First-principles data

We ran DFT (r2SCAN) on the cubic V3Si(111) surface (terminated by a half-occupied layer of V, with Si beneath) and found that its perpendicular relaxation of the outermost vanadium atoms away from the slab's central plane is -0.13 Å.

We ran DFT (r2SCAN) on the α-NaNH2(001) surface (Na-terminated, with 2 H beneath) and found that its perpendicular relaxation of the outermost sodium atoms away from the slab's central plane is -1.43 Å.

When a (110) slab of orthorhombic ruthenium silicide (RuSi2) (Cmce, #64) (Si-terminated, with Si and Si beneath) is calculated with DFT (r2SCAN), the perpendicular relaxation of the outermost silicon atoms away from the slab's central plane is -0.24 Å.

When the (24-1) surface of Zn2WO4 (C2/c) (ending in half a plane of O over Zn, ZnWO2, half a plane of O and 2 O) is calculated with r²SCAN+U, the perpendicular relaxation of the outermost oxygen atoms away from the slab's central plane is 0.13 Å.

When a (100) slab of monoclinic Mg13Co intermetallic (C2/m, #12) (Mg-terminated, with 2 Mg beneath) is calculated with DFT (r2SCAN), the perpendicular relaxation of the outermost magnesium atoms away from the slab's central plane is -0.11 Å.

When a (010) slab of orthorhombic calcium gallium nitride (Ca5Ga2N4) (Cmce, #64) (terminated by a half-occupied layer of Ca, with N and Ga beneath) is calculated with DFT (r2SCAN), the perpendicular relaxation of the outermost calcium atoms away from the slab's central plane is 0.07 Å.

We ran DFT (r2SCAN) on the Cu3Au-type TaIr3(100) surface (terminated by a half-occupied layer of Ir, with TaIr beneath) and found that its perpendicular relaxation of the outermost iridium atoms away from the slab's central plane is -0.26 Å.

We ran r²SCAN+U on the rhombohedral Ba2MnB6O12(01-15) surface (R-3, #148) (O-terminated, with O, O and B beneath) and found that its perpendicular relaxation of the outermost oxygen atoms away from the slab's central plane is -0.31 Å.

We ran r²SCAN+U on the monoclinic MnHP2O7(001) surface (P2_1/c, #14) (Mn-terminated, with HO4 beneath) and found that its perpendicular relaxation of the outermost manganese atoms away from the slab's central plane is -0.82 Å.

When the tetragonal U(P2S6)2(110) surface (I4_1/a, #88) (terminated by a half-occupied layer of S, with a half-occupied layer of S, S, P, P, S, S, S, U, S, S, S, P, P, S and 2 S beneath) is calculated with r²SCAN+rVV10, the perpendicular relaxation of the outermost sulfur atoms away from the slab's central plane is -0.04 Å.

We ran DFT (r2SCAN) on a (10-10) slab of hexagonal tungsten boride (WB4) (P6_3/mmc, #194) (WB4-terminated, with WB4 beneath) and found that its perpendicular relaxation of the outermost tungsten atoms away from the slab's central plane is -0.12 Å and its perpendicular relaxation of the outermost boron atoms away from the slab's central plane is -0.08 Å.

When a (20-1) slab of monoclinic chromium phosphide (CrP2) (C2/m, #12) (P-terminated, with P and Cr beneath) is calculated with DFT (r2SCAN), the perpendicular relaxation of the outermost phosphorus atoms away from the slab's central plane is 0.03 Å.

When a (2-1-14) slab of trigonal cobalt titanium tungsten oxide (CoTiWO6) (P-31c, #163) (terminated by a half-occupied layer of O, with O, a half-occupied layer of O and CoTiW beneath) is calculated with r²SCAN+U, the perpendicular relaxation of the outermost oxygen atoms away from the slab's central plane is 0.52 Å.

We ran DFT (r2SCAN) on the (111) surface of VOs (Pm-3m) (ending in half a plane of Os over V) and found that its perpendicular relaxation of the outermost osmium atoms away from the slab's central plane is -0.38 Å.

We ran DFT (r2SCAN) on a (101) slab of tetragonal yttrium iron boride (YFe2B2) (I4/mmm, #139) (terminated by a half-occupied layer of Y, with Fe beneath) and found that its perpendicular relaxation of the outermost yttrium atoms away from the slab's central plane is -0.11 Å.

When the (100) surface of C2H10CdCl4N2 (P21/c) (ending in half a plane of Cd over Cl) is calculated with r²SCAN+rVV10, the perpendicular relaxation of the outermost cadmium atoms away from the slab's central plane is -0.24 Å.

We ran DFT (r2SCAN) on a (10-14) slab of hexagonal ZrPt3Al2 intermetallic (P6_3/mmc, #194) (Al-terminated, with Pt beneath) and found that its perpendicular relaxation of the outermost aluminum atoms away from the slab's central plane is -0.10 Å.

We ran DFT (r2SCAN) on the (001) surface of Sc5AsS4 (Immm) (ending in half a plane of ScAs over ScS) and found that its perpendicular relaxation of the outermost scandium atoms away from the slab's central plane is -0.34 Å and its perpendicular relaxation of the outermost arsenic atoms away from the slab's central plane is 0.13 Å.

When the (100) surface of SrB4O7 (Pmn21) (ending in half a plane of SrO over B) is calculated with DFT (r2SCAN), the perpendicular relaxation of the outermost strontium atoms away from the slab's central plane is -0.02 Å and the perpendicular relaxation of the outermost oxygen atoms away from the slab's central plane is 0.29 Å.

When a (01-12) slab of rhombohedral manganese carbide (Mn3C2) (R-3c, #167) (Mn-terminated, with C beneath) is calculated with DFT (r2SCAN), the perpendicular relaxation of the outermost manganese atoms away from the slab's central plane is -0.06 Å.

We ran DFT (r2SCAN) on the (2-1-11) surface of Zr6O (P-31m) (ending in 3 Zr over O) and found that its perpendicular relaxation of the outermost zirconium atoms away from the slab's central plane is -0.12 Å.

When the (100) surface of ScNi2Ga (Fm-3m) (ending in half a plane of Ni over ScGa) is calculated with DFT (r2SCAN), the perpendicular relaxation of the outermost nickel atoms away from the slab's central plane is -0.31 Å.

When a (100) slab of cubic calcium indium oxide (CaIn5O8) (F-43m, #216) (terminated by a half-occupied layer of In, with 2 O beneath) is calculated with DFT (r2SCAN), the perpendicular relaxation of the outermost indium atoms away from the slab's central plane is 0.05 Å.

When the (011) surface of C6H4AgN5 (P-1) (ending in H over CH, CH, C and CN) is calculated with r²SCAN+rVV10, the perpendicular relaxation of the outermost hydrogen atoms away from the slab's central plane is 0.07 Å.